[DFT (r2SCAN)] TiP4O12 (C2/c): titanium 3d occupation number per atom = 1.9, titanium 3d band centre (filled states only, valence band top at zero) = -4.31 eV, phosphorus 3p occupation number per atom = 1.1, phosphorus 3p band centre (filled states only, valence band top at zero) = -6.02 eV, oxygen 2p occupation number per atom = 5.0, oxygen 2p band centre (filled states only, valence band top at zero) = -3.26 eV
[DFT (r2SCAN)] AgSbF₄ (I4₁md): silver 4d occupation number per atom = 9.9, silver 4d band centre (filled states only, valence band top at zero) = -2.38 eV, antimony 5s occupation number per atom = 1.5, antimony 5s band centre (filled states only, valence band top at zero) = -6.90 eV, antimony 5p occupation number per atom = 1.2, antimony 5p band centre (filled states only, valence band top at zero) = -5.39 eV